According to r²SCAN+rVV10, a disordered solid solution of GexPd1−xS (x = 0.75) (space group Pnma) (remark: The cell didn't keep the structure that is given, since its atoms moved up to 1.0 Å from their sites, so its values are those of a distorted form) has a mean bond length dav(Ge–S) of 2.46 Å and a mean bond length dav(Pd–S) of 2.50 Å.
According to r²SCAN+rVV10, a disordered solid solution of BxMn1−xN (x = 0.967) (space group P6_3/mmc) (remark: The cell didn't keep the structure that is given, since its atoms moved up to 1.1 Å from their sites, so its values are those of a distorted form) has a mean bond length dav(B–N) of 1.45 Å and a mean bond length dav(Mn–N) of 1.85 Å.